First-principles data

Compound; Space group; Theory; Volume of the unit cell [Å³]; Number of formula units Z; Volume per atom [Å³]
Sr2ScRh3; Immm; r²SCAN; 281.9; 2; 23.49